{"compound": "SmTe3 (samarium tritelluride)", "space_group": "Cmcm, no. 63", "system": "V_Te (q = 0), Te-rich growth conditions, 4c site at fractional coordinates (0, 0.93, 0.25)", "method": "r2SCAN+rVV10", "formation energy of the unrelaxed defect [eV]": 0.87}
{"compound": "HgO (mercuric oxide)", "space_group": "P3_221, no. 154", "system": "V_O (q = 0), oxygen-rich environment", "method": "r2SCAN+rVV10", "formation energy of the unrelaxed defect [eV]": 2.30, "ΔM_tot [Bohr magnetons]": 0.0}
{"compound": "Al2 O1 Zr3", "space_group": "P4_132, no. 213", "system": "V_O (q = 0), oxygen-rich environment", "method": "r2SCAN meta-GGA", "formation energy of the unrelaxed defect [eV]": 6.39, "ΔM_tot [Bohr magnetons]": 0.0}
{"compound": "Mg2 Mn3 S8 Sc1", "space_group": "C2/m, no. 12", "system": "V_Sc (q = 0), scandium-rich environment", "method": "r2SCAN meta-GGA", "formation energy of the unrelaxed defect [eV]": 8.35}
{"compound": "ordered W0.25Mo0.75", "space_group": "Fm-3m, no. 225", "system": "V_Mo (q = 0), Wyck. 4b, frac. coords. 0.5 0.5 0.5, Mo-rich environment", "method": "r2SCAN meta-GGA", "formation energy of the unrelaxed defect [eV]": 3.21, "ΔM_tot [Bohr magnetons]": 0.0}
{"compound": "Ag1 As1 S3 Zn1", "space_group": "Cc, no. 9", "system": "V_S (q = 0), 4a position, fractional coordinates 0.38, 0.37, 0.15, sulfur-rich environment", "method": "r2SCAN meta-GGA", "formation energy of the unrelaxed defect [eV]": 2.90, "ΔM_tot [Bohr magnetons]": 0.0}
{"compound": "Ag2 Mg1 Si1 Te4", "space_group": "I-42m, no. 121", "system": "V_Te (q = 0), tellurium-rich environment", "method": "r2SCAN+rVV10", "formation energy of the unrelaxed defect [eV]": 3.17, "ΔM_tot [Bohr magnetons]": 0.0}
{"compound": "Hf1 Mn2 S4", "space_group": "P4_122, no. 91", "system": "V_S (q = 0), 8d (0.01, 0.25, 0.75), S-rich chemical potentials", "method": "r2SCAN meta-GGA", "formation energy of the unrelaxed defect [eV]": 4.22, "ΔM_tot [Bohr magnetons]": 1.8}
{"compound": "Ba5 N6 Ti2", "space_group": "P-1, no. 2", "system": "V_N (q = 0), N-rich chemical potentials, position 2i, (x, y, z) = (0.24, 0.66, 0.15)", "method": "r2SCAN meta-GGA", "formation energy of the unrelaxed defect [eV]": 3.69, "ΔM_tot [Bohr magnetons]": 1}
{"compound": "Co2FeAl", "space_group": "Fm-3m", "system": "neutral Fe vacancy, Fe-rich", "method": "r2SCAN meta-GGA", "remark": "ends as Co on Fe's site beside a vacancy of Co", "formation energy of the unrelaxed defect [eV]": 3.83, "ΔM_tot [Bohr magnetons]": -1.5}
{"compound": "CrSe2 (chromium diselenide)", "space_group": "P-3m1, no. 164", "system": "V_Cr (q = 0), chromium-rich environment", "method": "r2SCAN+rVV10", "formation energy of the unrelaxed defect [eV]": 4.40, "ΔM_tot [Bohr magnetons]": -4.8}
{"compound": "pyrite-type PtSb2", "space_group": "Pa-3", "system": "neutral Pt vacancy, Pt-rich", "method": "r2SCAN meta-GGA", "formation energy of the unrelaxed defect [eV]": 3.95, "ΔM_tot [Bohr magnetons]": 0.0}